Computed values

Cu₃AsTe₄ (I-42m, no. 121); r2SCAN+rVV10 (remark: metallic, and in good metals electrons carry most of the heat); K/μ 2.72; longitudinal speed of sound 3.81 km s⁻¹; shear sound velocity 1.89 km s⁻¹; average sound speed v_avg 2.12 km s⁻¹; Debye temperature 213 K; minimum lattice thermal conductivity κ_min 0.48 W/m·K
TiNiCu₂ (P2₁/m, no. 11), -1% (001) biaxial strain; r2SCAN; volume per atom 12 Å³ per atom
Ti₃Cu₃O (Fd-3m, no. 227), dilute Hf dopant; r2SCAN (remark: it replaces Ti; with a chemical potential of -0.38 eV for the replaced atom); solution energy E_sol (elemental solute reference) -0.22 eV
CuIrF₆ (P-1, no. 2); r2SCAN; total magnetic moment per atom 0.2 μB per atom
Cd₂Si (Fm-3m, no. 225); vdW-DF2; lowest optical phonon frequency at Γ (imaginary shown as negative) 81.04 cm⁻¹
BaCdSbH (P4/nmm, no. 129); r2SCAN+rVV10; Vzz at the Ba nucleus 7.26 ×10²¹ V/m²; Ba quadrupolar asymmetry parameter ηQ 0.00; magnitude of the Ba quadrupole coupling constant 41.4 MHz; highest NQR transition frequency for Ba 20.7 MHz; Vzz at the Cd nucleus -2.60 ×10²¹ V/m²; Cd quadrupolar asymmetry parameter ηQ 0.00
Bi₂O₂Te (I4/mmm, no. 139), electron transport; HSE06 + spin-orbit coupling; largest ratio of power factor to scattering time at 300 K 5.8 ×10¹⁰ W/(m K² s); largest ratio of power factor to scattering time at 600 K 19 ×10¹⁰ W/(m K² s); largest ratio of power factor to scattering time at 900 K 34 ×10¹⁰ W/(m K² s)
51R-SiC (R3m); r2SCAN; Raman shift Δν̃ of the most intense peak 787 cm⁻¹; area fraction of the most intense Raman line in per cent 35; absolute Raman efficiency of the dominant peak 56 ×10⁻⁹ per cm per sr; summed Raman efficiency ΣS_i (all peaks) 160 ×10⁻⁹ per cm per sr; average electronic contribution to the dielectric constant 6.62 [experiment: SiC (phase not stated): electronic permittivity = 6.7 (table mostly at 300 K)]
cubic CdSe(110) on a cubic CaSe(100) substrate; r2SCAN+rVV10 with HSE06 band edges; barrier height for holes going from CdSe to CaSe 0.275 eV; barrier height for electrons going from CaSe to CdSe -1.18 eV
NbRhGe (F-43m, no. 216), ε_[110] = +1.5%, uniaxial; r2SCAN; volume per atom 18 Å³ per atom
YCuTe2 (P2/m); r2SCAN+rVV10; max. principal κL (300 K, BTE, r2SCAN) 2.86 W/m·K
Re₂SbO₆ (C2/c, no. 15); r2SCAN; lightness (L*) 54; CIELAB a* 7; b* (CIELAB color) -3; C*ab 8
CrMnIr2 (P4/mmm); r2SCAN; density of states at the Fermi level with spin-orbit coupling 0.76 per eV per atom; binding energy per atom relative to free atoms (SOC included) 5.25 eV per atom
BeV₂Si₂₁O₄₈ (C2, no. 5); derived from HSE06, and from the study of self-trapping (r2SCAN+rVV10, with the carrier's self-interaction removed), with any spin-orbit correction; theoretical Eg (incl. any SOC shift) − STH level depth 1.88 eV
TiN(001) on a Hf-terminated SrHfO₃(010) (orthorhombic perovskite type) substrate; r2SCAN+rVV10 (remark: this method failed a lab check: a work of adhesion's change between two substrates); interfacial work of separation 2.51 J/m²; min(W_sep, 2γ_metal) 2.51 J/m²
Zn₄CdS₃Te₂ (P1, no. 1); GLLB-SC; theoretical VBM–CBM gap 2.2 eV
BaAu₂Ge (I-4m2, no. 119); r2SCAN; theoretical VBM–CBM gap 0.0 eV
Ca5Pd2Sb (I4/mcm), 121Sb Mössbauer spectrum; r2SCAN; antimony isomer shift referenced to InSb 1.11 mm/s; Sb quadrupole interaction eQV_zz -1.21 mm/s; Vzz at the Sb nucleus 2.76 ×10²¹ V/m²; Sb quadrupolar asymmetry parameter ηQ 0.00
La2Ni3AlSn4 (P-4m2); r2SCAN; volume per atom 21 Å³ per atom
PtSiSb (Pbca), Se on Sb's site; r2SCAN with HSE06 band edges; (1+/0) thermodynamic transition level above the valence band edge 0.38 eV; (1+/0) thermodynamic transition level below the conduction band edge 0.01 eV
Fe₂CrCSn (P4/mmm, no. 123), ε_[001] = +3%, uniaxial; r2SCAN; lowest optical phonon frequency at Γ (imaginary shown as negative) 135.9 cm⁻¹
CaCoP2O7 (P-1), at 300 K; r2SCAN+U; phonon thermal conductivity 1.9 W/m·K; lattice thermal conductivity κl in the absence of isotopic disorder 1.9 W/m·K; lattice thermal conductivity including grain-boundary scattering (100 nm grains) 1.7 W/m·K; lattice thermal diffusivity 0.80 mm²/s; isochoric heat capacity Cv 2.40 MJ/(m³ K); heat-capacity-weighted anharmonic linewidth-to-frequency ratio in percent 3.8
LiAsF₆·H₂O (Imma, no. 74); r2SCAN; formation energy from the elements -2.2 eV per atom
MnNiRuGe (F-43m, no. 216); r2SCAN; Mn 3d contribution to N(EF) in states per eV per Mn atom 0.15; Ni 3d contribution to N(EF) in states per eV per Ni atom 0.11; Ru 4d contribution to N(EF) in states per eV per Ru atom 0.51; Ge 4s contribution to N(EF) in states per eV per Ge atom 0.019; Ge 4p contribution to N(EF) in states per eV per Ge atom 0.16
KTlPbI₄ (Cm, no. 8); GW (G0W0 from HSE06); theoretical VBM–CBM gap 3.6 eV
pseudowollastonite-type BaGeO₃ (C2/c, no. 15), gap: G0W0, wavelength: 193, period: 100, width: 30, height: 150; Meep, on r2SCAN with the gap of G0W0 from r2SCAN; wire-grid polarizer extinction ratio at 193 nm 0.0 dB; transmittance of the wire-grid polariser at a wavelength of 193 nm 96 %
Cs2Te (Pnma), holes; r2SCAN + spin-orbit coupling; Seebeck coefficient (1e+18 cm⁻³ doping, 600 K) 712 uV/K; Seebeck coefficient (1e+19 cm⁻³ doping, 600 K) 514 uV/K; Seebeck coefficient (1e+20 cm⁻³ doping, 600 K) 318 uV/K; Seebeck coefficient (1e+21 cm⁻³ doping, 600 K) 136 uV/K
cooperite (PtS); PET-OMat-S (machine-learned potential); mean phonon thermal conductivity κph at a temperature of 300 K 57.19 W/m·K; κL (⊥ c, 300 K) 57.34 W/m·K; c-axis κ_lat at 300 K 56.88 W/m·K; Tr(κL)/3 at 300 K with zero isotopic mass variance 59.69 W/m·K
Nb₃VTe₈ (P-6m2, no. 187); r2SCAN+rVV10; minimum site-exchange energy of two unlike atoms -0.07 eV
Ni₈Pt₂Si (C2/m, no. 12); r2SCAN; dNN(Ni–Si) 2.40 Å; Ni–Ni nearest-neighbor distance 2.42 Å; dNN(Ni–Pt) 2.50 Å
Au₅Sn/AlGaAs₂(110); r2SCAN; interfacial energy 0.47 J/m²
Ba₂AuPaS₅ (Cmc2₁, no. 36); r2SCAN+rVV10; volume per atom 26 Å³ per atom